rocksalt HfC [Fm-3m, No. 225] | DFT (PBE) | unit cell volume 100.7 Å³ | number of atoms in the cell 8
Ca2La4Sn2CN [I4/mmm] | vdW-DF | unit cell volume 555.3 Å³ | number of formula units Z 2
Rb2Ba2O3 [I2_13, No. 199] | r2SCAN meta-GGA | unit cell volume (Z = 4) 667.8 Å³ | volume per atom 23.85 Å³
Ta3In [P4/mmm] | r2SCAN meta-GGA | unit cell volume 74.80 Å³ | number of formula units Z 1
Y2AsS [R-3m, No. 166] | r2SCAN meta-GGA | unit cell volume (hexagonal axes, Z = 3) 275.2 Å³
Sc3InAlN5 [I4mm, No. 107] | DFT (PBEsol) | unit cell volume 220.6 Å³ | number of atoms in the cell 20
Zn7S2Te5 [R3m, No. 160] | PET-MAD-S 1.6 (machine-learned potential) | unit cell volume (hexagonal axes, 42 atoms) 1088 Å³ | volume per atom 25.89 Å³
Y2Pt3Si [Pc, No. 7] | r2SCAN meta-GGA | unit cell volume 463.4 Å³ | number of formula units Z 4
CoMn2O4 [P1, No. 1] | r²SCAN+U | unit cell volume 305.5 Å³ | number of formula units Z 4
CSi4 [I-4m2, No. 119] | PET-OMat-S (machine-learned potential) | unit cell volume 318.8 Å³ | number of formula units Z 4
pyrochlore Gd2Ru2O7 | r2SCAN meta-GGA | unit cell volume 1071 Å³ | number of atoms in the cell 88 | volume per atom 12.17 Å³
HfNbGe2 [R-3m, No. 166] | DFT (PBEsol) | unit cell volume (hexagonal axes) 220.7 Å³ | number of formula units Z 3 | volume per atom 18.39 Å³
Ta2NbTiN4 [Pmm2, No. 25] | DFT (PBEsol) | unit cell volume 82.95 Å³ | number of atoms in the cell 8 | volume per atom 10.37 Å³
Ir6SnGe [I-42m] | SevenNet-l3i5 (machine-learned potential) | unit cell volume 244.7 Å³ | number of formula units Z 2
ScAlSe3 [Ama2, No. 40] | r²SCAN+rVV10 | unit cell volume (Z = 4) 528.0 Å³
Mn11O16 [P2, No. 3] | r²SCAN+U | unit cell volume 305.9 Å³ | number of formula units Z 1 | volume per atom 11.33 Å³
Sc2TiNb3Mo3Ga3 [Cmm2] | DFT (PBEsol) (remark: doubtful: it relaxed to a cell whose proportions differ from the given one's by over 8%) | unit cell volume 397.5 Å³ | number of formula units Z 2
Ga2Se3 [Pnma, No. 62] | r²SCAN+rVV10 | unit cell volume 516.8 Å³ | number of formula units Z 4
HfZrN2 [R-3m, No. 166] | DFT (PBEsol) | unit cell volume (hexagonal axes) 138.9 Å³ | number of formula units Z 3
LaCuGe [P6_3/mmc, No. 194] | MACE-MPA-0 (machine-learned potential) | unit cell volume (Z = 2) 135.4 Å³ | volume per atom 22.56 Å³
Au [Im-3m, No. 229] | r2SCAN meta-GGA | unit cell volume (2 atoms) 35.29 Å³
In2NiSn [P3m1, No. 156] | MACE-MPA-0 (machine-learned potential) | unit cell volume (4 atoms) 90.30 Å³ | volume per atom 22.57 Å³
ZnAlSiN3 [P2_1, No. 4] | HSE06 hybrid DFT | unit cell volume 247.7 Å³ | number of atoms in the cell 24 | volume per atom 10.32 Å³
Cs2TlCl5 [I4mm, No. 107] | PET-OMAD-S (machine-learned potential) | unit cell volume 569.1 Å³ | number of atoms in the cell 16
MgFe8Ga2TiO16 [I-42d, No. 122] | r²SCAN+U | unit cell volume (112 atoms) 1212 Å³
Mn3RhH [P-4m2, No. 115] | r2SCAN meta-GGA | unit cell volume 58.40 Å³ | number of formula units Z 1 | volume per atom 11.68 Å³
KCd2GaTe4 [I-42m, No. 121] | HSE06+D3 | unit cell volume (Z = 2) 516.6 Å³
WTiSiC3 [P3m1, No. 156] | HSE06 hybrid DFT | unit cell volume 71.83 Å³ | number of atoms in the cell 6
Ga2Al3NSb4 [R3m, No. 160] | r2SCAN meta-GGA | unit cell volume (hexagonal axes) 757.8 Å³ | number of formula units Z 3 | volume per atom 25.26 Å³
ZrCo6Ge6 [P6/mmm, No. 191] | PET-OMat-S (machine-learned potential) | unit cell volume 172.4 Å³ | number of atoms in the cell 13 | volume per atom 13.27 Å³
Mn3Al [P6_3/mmc, No. 194] | SevenNet-0 (machine-learned potential) (remark: not the ground state) | unit cell volume (8 atoms) 95.04 Å³
Tl3AsSe3 [R3m, No. 160] | DFT (PBE) | unit cell volume (hexagonal axes) 660.5 Å³ | number of formula units Z 3